DFT results

Crystal; Space group; Method; Remark; Result
Gd4O5; Pbca; r2SCAN meta-GGA; -; magnetic moment 0.00 μB per formula unit
OsRbF6; R-3m, #166; r2SCAN meta-GGA; -; magnetic moment 0.00 μB/formula unit
AlDy2FrO5; P2_12_12_1, #19; r2SCAN meta-GGA; 4f moments left out; net magnetic moment 0.00 μB/formula unit
CuNi2Ir; I4/mmm, #139; optB88-vdW; another spin order may be lower; magnetic moment per formula unit 0.86 μB
Al4Ir2Mn; R-3m, #166; rev-vdW-DF2; -; magnetic moment 3.13 μB/formula unit
Sc5SnSi2; I4/mcm; r2SCAN meta-GGA; -; net magnetic moment 1.00 μB/formula unit
Mg4P2Te; Fd-3m, #227; r2SCAN meta-GGA; -; total spin moment 0.00 μB per formula unit
VTi4B2S2; Cmce, #64; DFT (PBEsol); -; total spin moment 0.00 μB per formula unit